Computed values

- TiB on InAlAs2(001): r²SCAN γ_int 1.11 J/m²
- monoclinic K3SrPu2O9 (Cm): r²SCAN+U energy separation between the spin-up and spin-down valence band maxima 0.83 eV, opposite-spin CBM relative to the overall CBM 0.09 eV
- hexagonal EuAgP (P63/mmc): r²SCAN rigidity modulus 38.8 GPa, Young's modulus E 97.3 GPa, Poisson's ratio ν 0.25, density 7.27 g cm⁻³, K 61.8 GPa, elastic anisotropy (universal index) 0.31
- Ba3PtAu (C2/m): r²SCAN plasma frequency 2.68 eV, RMS Fermi velocity 4.00 ×10⁵ m/s, bulk resistivity × electron mean free path 29.5 ×10⁻¹⁶ Ω m², minimum plasma energy ħω_p 2.55 eV, Drude plasma energy (maximum over directions) 2.88 eV, product of bulk resistivity and mean free path (ρ_0λ) along the optimal axis 25.5 ×10⁻¹⁶ Ω m²